We ran r2SCAN+U on TiSc2MnO6 (P21/c) and found that its hole mass along the b-axis is 15 m_e and its valence-band hole effective mass at an angle of 12° to c is 22 m_e. When Au2Cu5Pd2 (C2/m) is calculated with DFT (r2SCAN), the electric field gradient V_zz at Pd is -2.46 ×10²¹ V/m², the asymmetry parameter η of the Pd EFG tensor is 0.80, the size of the Pd NMR quadrupolar coupling C_Q is 39.3 MHz and the highest Pd NQR frequency is 10.7 MHz. We ran SevenNet-0 (machine-learned potential) on Li2BaNb2O7 (I4/mmm) and found that its ΔE_f is -2.62 eV per atom. We ran r2SCAN+rVV10 on P-62m TaN(11-20) on F-43m AlSb(100) and found that its closest atomic contact across the interface is 1.89 Å. When PuMgRbBr6 (P-31c) is calculated with r2SCAN+U, the magnitude of the Pu spin magnetic moment with spin-orbit coupling is 4.65 Bohr magnetons and the net spin magnetisation including spin-orbit coupling is 4.86 μB per formula unit. We ran HSE12s on AlCu2Pt(110) surface (F-43m) (8.4 Å thick film) (remark: doubtful: it includes the strain energy of another functional's geometry) and found that its surface energy is 1.42 J/m2. We ran HSE06 with spin–orbit coupling on electrons in the conduction band of CdCu2GeTe2S2 (C2) and found that its Seebeck coefficient α for a doping density of 1e+18/cm³ at 600 K is -360 μV/K, its Seebeck coefficient α for a doping density of 1e+19/cm³ at 600 K is -192 μV/K and its Seebeck coefficient α for a doping density of 1e+20/cm³ at 600 K is -112 μV/K. We ran SOGGA11 on RhK2O2F (P-3m1) and found that its wavenumber of the lowest-lying optical phonon at the Brillouin zone centre (negative if imaginary) is 75.22 cm⁻¹, its average electronic part of the relative permittivity is 5.053, its long-wavelength refractive index n_∞ averaged over polarisation directions is 2.248 and its birefringence (n_e − n_o) is -0.820. We ran DFT (r2SCAN) on RhMo2 (I4/mmm) and found that its unscreened plasma frequency is 6.38 eV, its rms Fermi velocity ⟨v_F²⟩^(1/2) is 7.52 ×10⁵ m/s, its ρλ is 9.63 ×10⁻¹⁶ Ω m², its minimum plasma frequency is 5.67 eV, its maximum plasma energy ħω_p is 6.71 eV and its ρ × λ (best axis) is 8.65 ×10⁻¹⁶ Ω m². We ran hybrid DFT (HSE06) on C_{O} in Cd2SO6H2 (C2/c) (on the 8f position with (x, y, z) = (0.11, 0.42, 0.41)) and found that its (2+/+) double donor level above the valence band is 2.36 eV, its (2+/+) double donor level below the conduction band is 2.21 eV, its (-/2-) double acceptor level above the valence band is 4.07 eV and its (-/2-) double acceptor level below the conduction band is 0.50 eV. We ran DFT (r2SCAN) on monoclinic Lu2O3 (C2/m) and found that its ΔE(VB1–VB2) is 0.00 eV. When NiMnS4 (C2/m) is calculated with r2SCAN+rVV10, the calculated E_g is 0.00 eV.